DFT results

DFT (PBEsol) gives Mn₂MoN (space group R3m) a volume per atom of 10 Å3/atom.
r²SCAN+rVV10 gives Ba₂InAlTe₅ (space group Cmc2₁) (at 300 K) a lattice thermal conductivity (k_L) of 0.74 W/(m K), a k_L (no isotope scattering) of 0.74 W/(m K), a phonon thermal conductivity for a grain size of 100 nm of 0.64 W/(m K), a lattice thermal diffusivity (D_lat) of 0.65 mm²/s, a constant-volume volumetric heat capacity ρc_v of 1.14 MJ/(m³ K) and a C_v-weighted anharmonic phonon linewidth as % of frequency of 4.0.
DFT (PBEsol) predicts that Ta2NbNiP2S2 (space group R3m) has a mass density of 8.84 g/cm3, an E_compound − E_competing phases of 159 meV per atom and a total density of states (TDOS) at E_F of 0.48 per eV per atom.
r2SCAN meta-GGA predicts that Sc₅Mg₄Hf (space group P4/mmm) has a density of states at the Fermi level of 0.82 per eV per atom.
DD-PBE0 predicts that Sc₂MgO₄ (space group R3m) has a calculated minimum direct energy gap of 5.928 eV.
r2SCAN meta-GGA gives K₃CrRh₂Se₆ (space group C2/m) a ΔE_hull of 12 meV per atom, a cohesive energy of 3.62 eV atom⁻¹ and a mass density of 5.09 g/cm3.
r²SCAN+rVV10 predicts that CuAl₅Te₈ (space group C2) has an average frequency weighted by the Cu partial VDOS of 122 cm-1, an average frequency weighted by the Al partial VDOS of 277 cm-1 and an average frequency weighted by the Te partial VDOS of 105 cm-1.
r2SCAN meta-GGA predicts that Zr2TaAl2 (space group P4/mbm) has an electric field gradient V_zz at Zr of -1.34 ×10²¹ V/m², a η_Q(Zr) of 0.77, an absolute value of eQV_zz/h at the zirconium nucleus of 5.72 MHz, a frequency of the uppermost Zr NQR line of 1.57 MHz, an electric field gradient V_zz at Ta of 18.3 ×10²¹ V/m² and a η_Q(Ta) of 0.00.
HSE06 hybrid DFT predicts that Cs₃Bi(AsO₄)₂ (space group P3̄m1) has a calculated E_g of 4.1 eV.
r2SCAN meta-GGA gives the 119Sn Mössbauer effect in BaPt₄Sn₄ (space group P4₂/n) a tin isomer shift referenced to SnO₂ or CaSnO₃ of 1.76 mm/s, a nuclear quadrupole splitting of Sn of -0.67 mm/s, an electric field gradient V_zz at Sn of 7.13 ×10²¹ V/m² and a η_Q(Sn) of 0.94.
r2SCAN meta-GGA gives Na₃(CO₃)Cl (space group R3̄c) a mean Bader atomic volume of sodium of 8.8 Å³, a mean Bader atomic volume of carbon of 3.0 Å³, a mean Bader atomic volume of oxygen of 17.1 Å³ and a mean Bader atomic volume of chlorine of 32.7 Å³.
r2SCAN meta-GGA gives Ti₂CSi MAX phase (+1% biaxial strain in the (0001) plane) a min. optical phonon freq. at Γ (imag. as negative) of 119.8 cm-1.
r²SCAN+rVV10 with HSE06 band edges gives Eu on K's site in K4BeP2 (space group R-3m) (site 6c at 0 0 0.21) (remark: further charges may be stable) a (2+/+) level relative to the valence band maximum of 0.11 eV and a (2+/+) level's depth below the conduction band minimum of 1.78 eV.
r2SCAN meta-GGA predicts that Ca₃Zn₄Ge₄ (space group Immm) has a ρλ product along the least favorable axis of 152 ×10⁻¹⁶ Ω m².
r2SCAN meta-GGA predicts that BaNdFe₂O₅ (space group Pmma) has an AFM transition temperature T_N with 4f local moments omitted of 314 K, a MFA critical temperature neglecting the 4f magnetic moments of 545 K, a θ_CW without 4f moments of -448 K, a bandwidth of spin-wave excitations of 76 meV and a spin-wave velocity v_sw (maximum) of 29 km/s.
r²SCAN+U gives CaMnTi2O6 (space group P42mc) a maximum integrated spin magnetization within an atomic sphere of 4.21 Bohr magnetons, a splitting between spin-up and spin-down bands averaged over the top 1 eV of filled states of 0.031 eV, a splitting between spin-up and spin-down bands averaged over the bottom 1 eV of empty states of 0.009 eV and a min E(other magnetic orders) − min E(altermagnetic orders) of 1.9 meV per magnetic atom.
r2SCAN meta-GGA predicts that Co₄SnSe₈ (space group F4̄3m) has an average frequency weighted by the Co partial VDOS of 231 cm-1, an average frequency weighted by the Sn partial VDOS of 145 cm-1 and an average frequency weighted by the Se partial VDOS of 166 cm-1.
r2SCAN meta-GGA predicts that Sc3Ga5O12 (space group Ia-3d) has a magnetic moment per atom of 0.0 μ_B/atom.
PET-OMAD-S (machine-learned potential) predicts that Li2TlGaSe4 (space group Fmm2) has an energy relative to the I4̄ ordering of 5.267 meV per atom.
r²SCAN shifted to the HSE06 gap gives Rb₂Zr(PO₄)₂ (space group P3̄) an energy at which direct absorption first reaches 1 per micrometre of 6.49 eV, a calculated absorption onset relative to the band gap of 0.10 eV, an energy at which direct absorption first reaches 10 per micrometre of 6.56 eV, a 589 nm absorption coefficient due to k-conserving transitions of 0.00 per μm and a limiting efficiency of a 0.5-micrometre-thick solar cell based on the direct absorption spectrum of 0.0 %.
DFT (PBEsol) gives CaMgIn (space group P4/nmm) (at 1 GPa) a density of states within about 0.2 eV of the Fermi energy of 0.430 states/eV per atom.
r²SCAN + SOC predicts that Sr₂Bi₃V₃O₁₄ (space group P1̄) has a SOC-induced valence-band spin splitting of 0.00 meV, a valence-band spin-splitting strength α_v of 0.00 eV Å, a CB spin splitting of 0.00 meV and a linear spin-splitting coefficient of the conduction band of 0.00 eV Å.
r²SCAN+rVV10 predicts that the (110) surface of Ag₂HgSnSeS₃ (space group Cm) (terminated by half a plane of Hg over Se and, on the other side, terminated by half a plane of Hg over S) has a mean specific surface energy of 0.42 J/m^2 and an average isotropic surface stress (positive = tensile) of 0.2 N/m.
r2SCAN meta-GGA predicts that Ga substituting for Ni in CuAl2-type Ta2Ni (space group I4/mcm) (1 in 8) has a lattice parameter a of 6.213 Å, a c of 4.856 Å, a mean dopant-site bond length (CN = 10) of 2.638 Å and a ΔV/V (per-atom volumes) of 1.068 %.